compound; symmetry; functional; constant-pressure heat capacity at 300 K from a machine-learning potential [J/(mol K)]
B1 O3 Tb1; C2/c; a learned potential, quasi-harmonic to first order, at constant pressure, on a structure that the potential relaxed and DFT didn't; 79.5
ReIrSi4; Cmce; a learned potential, quasi-harmonic to first order, at constant pressure, on a structure that the potential relaxed and DFT didn't; 129.0
B6 Cr2 V3; Cmmm; a learned potential, quasi-harmonic to first order, at constant pressure, without any electrons' part, on a structure that the potential relaxed and DFT didn't; 179
Ga4 Mg3 Nb1 Ni8; Pm-3m; a learned potential, quasi-harmonic to first order, at constant pressure, without any electrons' part, on a structure that the potential relaxed and DFT didn't; 381
Li5V2Fe4C2F5; P4/nmm; a learned potential, quasi-harmonic to first order, at constant pressure, on a structure that the potential relaxed and DFT didn't; 374
N2 Ti1 Zr2; C2/m; a learned potential, quasi-harmonic to first order, at constant pressure, without any electrons' part, on a structure that the potential relaxed and DFT didn't; 98.5
As1 Ba4 Bi1 O1; I4mm; a learned potential, quasi-harmonic to first order, at constant pressure, without any electrons' part, on a structure that the potential relaxed and DFT didn't; 171.5
Co8 Gd3; Im-3m; a learned potential, quasi-harmonic to first order, at constant pressure, without any electrons' part, on a structure that the potential relaxed and DFT didn't; 265
La1 Li1 Mg2; F-43m; a learned potential, quasi-harmonic to first order, at constant pressure, on a structure that the potential relaxed and DFT didn't; 95.6
CdZnSi2P4; I-4; a learned potential, quasi-harmonic to first order, at constant pressure, on a structure that the potential relaxed and DFT didn't; 168.0
Hf1 O6 Si2; C2/c; a learned potential, quasi-harmonic to first order, at constant pressure, without any electrons' part, on a structure that the potential relaxed and DFT didn't; 143.1
Ag1 Cs1 Se1; Cmcm; a learned potential, quasi-harmonic to first order, at constant pressure, without any electrons' part, on a structure that the potential relaxed and DFT didn't; 75.0
C2 Nb2 Ti1; R-3m; a learned potential, quasi-harmonic to first order, at constant pressure, without any electrons' part, on a structure that the potential relaxed and DFT didn't; 93.0
Ca2Tm6CP6; Fm-3m; a learned potential, quasi-harmonic to first order, at constant pressure, on a structure that the potential relaxed and DFT didn't; 345
Cu1 Ni4 O5; P-1; a learned potential, quasi-harmonic to first order, at constant pressure, without any electrons' part, on a structure that the potential relaxed and DFT didn't; 206